Calculated properties

## Pt$_{2}$PdSr$_{2}$ [Immm]
r²SCAN results
energy above hull: 15 meV/atom
cohesive energy: 4.65 eV/atom
states at Fermi level: 0.40 per eV per atom
unenhanced Sommerfeld coefficient: 4.70 mJ/(mol K²)
density: 9.64 g/cm³
formation energy with spin-orbit coupling: -0.805 eV/atom